With r²SCAN, we obtain for Sr2Pd5As4 (space group Fmmm, #69) a plasma frequency of 2.78 eV, a rms Fermi velocity of 3.98 ×10⁵ m/s, a resistivity times mean free path of 26.6 ×10⁻¹⁶ Ω m², a lowest plasma frequency of 2.45 eV, a highest plasma frequency of 3.07 eV and a resistivity times mean free path along best axis of 22.3 ×10⁻¹⁶ Ω m².

Calculations on Rh5Zn2SiB2 (space group P4/mbm, #127) with r²SCAN (remark: metallic, and in good metals electrons carry most of the heat) yield a bulk over shear modulus of 2.61, a longitudinal sound speed of 6.14 km/s, a transverse sound speed of 3.09 km/s, a mean sound speed of 3.47 km/s, a Debye temperature of 450 K and a minimum lattice thermal conductivity of 1.3 W/(m K).

Calculations on a neutral missing Ni atom (V_Ni) in Th3NiPt2 (space group Cmcm, #63) with r²SCAN yield a change of the net moment by a vacancy of 0.00 μB.

Calculations on C10H8Cl2F4Hg2O2 (space group P-1, #2) with r2SCAN+rVV10 yield an energy of formation of -0.5 eV/atom.